Calculated properties

Compound	Space group	Case	Theory	Remark	Result	experiment
scandium indium aluminum nitride Sc3InAlN5	R3m	-	PET-OMAD-S (machine-learned potential)	-	shear modulus (VRH average) 121.2 GPa; isotropic Young's modulus in the Voigt–Reuss–Hill (VRH) scheme 302.4 GPa; second-order elastic constant C11 385.8 GPa; second-order elastic constant C12 116.2 GPa; second-order elastic constant C13 98.66 GPa; second-order elastic constant C33 402.2 GPa	-
Ba2Co3IrCu2 intermetallic	Pm	-	HSE	doubtful	mean atomic volume 22.4 Å³ per atom	-
NaMg2IO6	Pnnm	-	r²SCAN	-	average Bader volume of Na 8.3 Å^3; average Bader volume of Mg 4.9 Å^3; average Bader volume of I 8.2 Å^3; average Bader volume of O 14.7 Å^3	-
scandium tungsten oxide ScWO4	Cmmm	(010)-oriented surface, O-terminated, with ScWO2 beneath	r2SCAN+U	-	filled surface-state position with respect to the VB maximum 1.01 eV; scalar surface stress ½ Tr f (positive if tensile) 1.4 N/m	-
amorphous La2O3	-	interstitial O, mean over sites	HSE	this method missed its lab check; a learned potential made the glass	+1 → 0 charge transition level above the valence band top, atoms fixed in the relaxed structure of charge state +1 2.51 eV; E_CBM − ε_vert(+1→0) 2.25 eV; -1 → -2 charge transition level above the valence band top, atoms fixed in the relaxed structure of charge state -1 2.83 eV; E_CBM − ε_vert(-1→-2) 1.90 eV	-
V4SiTe4	Pbam	-	r2SCAN+rVV10	-	root-mean-square displacement of vanadium atoms along a at 298 K 0.086 Å; rms displacement of V along the b axis at 298 K 0.088 Å; rms vibrational amplitude of vanadium in the c direction at 298 K 0.081 Å; root-mean-square displacement of silicon atoms along a at 298 K 0.083 Å; rms displacement of Si along the b axis at 298 K 0.083 Å; rms vibrational amplitude of silicon in the c direction at 298 K 0.065 Å	-
thulium manganese germanide TmMn6Ge6	P6/mmm	-	r²SCAN	-	largest local spin moment inside an atomic sphere, neglecting 4f moments 2.44 μ_B; relative energy of the lowest-lying non-altermagnetic spin structure (lowest altermagnet taken as zero) -181 meV per magnetic atom	-
orthorhombic GdCrO3	-	-	r2SCAN+U	-	energy above the convex hull 0.0 meV per atom; ρ_calc 7.63 g cm⁻³	density 7.662 g/cm³ (perovskite, from unit-cell volume)
BaNbO2N	P4mm	-	r²SCAN	-	phonon cut-off frequency ν_max 949 cm-1; frequency of the uppermost LO branch as q → 0 922 cm-1; ⟨ωph⟩ 320 cm-1; Debye temperature from the mean phonon frequency 615 K; widest gap in the phonon density of states 81 cm-1; zero-point energy (ZPE) 59.6 meV per atom	-
NbTa2Mo6 intermetallic	P-31m	-	LDA	-	computed bandgap 0.00 eV	-
rubidium cerium plutonium sulfide Rb3Ce2PuS6	C2/m	-	r2SCAN+rVV10	-	cerium site moment 1.00 μ_B; plutonium site moment 4.74 μ_B	-
ZrPN3	C2/c	-	HSE	-	computed minimum direct band gap 3.62 eV; computed SOC-corrected band gap 3.17 eV	-